| formula | symmetry | system | method | remark | result |
|---|---|---|---|---|---|
| Mg2Cu3S4Te | R3m | - | rVV10 | - | density of states within about 0.2 eV of the Fermi level 0.663 states/eV per atom |
| tetragonal CoRhSr2Si2 | P-4m2 | biaxial ε_∥ = +1.2%, (001) plane | LDA | - | density of states within about 0.2 eV of the Fermi level 0.559 states/eV per atom |
| trigonal AuAgTe2 | P3m1 | - | LDA | - | density of states within about 0.2 eV of the Fermi level 0.657 states/eV per atom; mean Fermi velocity 5.837 10⁵ m/s |
| tetragonal Ru2VMg | P4/mmm | - | PBEsol | - | density of states within about 0.2 eV of the Fermi level 0.676 states/eV per atom; mean Fermi velocity 3.800 10⁵ m/s; shear modulus (Hill average) 84.24 GPa; Young's modulus (Hill average) 218.5 GPa; elastic constant C11 337.6 GPa; elastic constant C12 139.5 GPa |
| tetragonal VKF2Cl2 | P4/mmm | - | r2SCAN+rVV10 | - | density of states within about 0.2 eV of the Fermi level 0.370 states/eV per atom; spin polarisation near the Fermi level 100 %; largest spin moment on one atom 1.857 μB |
| (110) tetragonal AlW surface | P4/nmm | 11.5 Å thin film | SOGGA | - | density of states within about 0.2 eV of the Fermi level 0.465 states/eV per atom |
| (100) tetragonal CoFeCaC2 surface | I-4m2 | 8.5 Å thin film | PBEsol | - | density of states within about 0.2 eV of the Fermi level 0.482 states/eV per atom |
| cubic GaNiPtMn | F-43m | pressure: 12 GPa | LDA | - | density of states within about 0.2 eV of the Fermi level 0.627 states/eV per atom; mean Fermi velocity 4.394 10⁵ m/s; spin polarisation near the Fermi level -28.49 %; largest spin moment on one atom 3.198 μB |
| (11-20) rhombohedral CuNi3 surface | R-3m | 3.7 Å thin film | PBEsol+SOC | - | density of states within about 0.2 eV of the Fermi level 1.488 states/eV per atom; largest spin moment on one atom 0.771 μB; largest orbital moment on one atom, in size 0.058 μB |
| Ni4Cu4Zn | I4/mmm | (001) surface, 3.6 Å film | r2SCAN | - | density of states within about 0.2 eV of the Fermi level 1.367 states/eV per atom |
| monoclinic VTiMnO4 | Cm | - | PBEsol | not the ground state | density of states within about 0.2 eV of the Fermi level 0.617 states/eV per atom; spin polarisation near the Fermi level 48.26 %; largest spin moment on one atom 4.170 μB |
| orthorhombic NbHf3CN3 | Amm2 | - | HSE06 | - | density of states within about 0.2 eV of the Fermi level 0.252 states/eV per atom |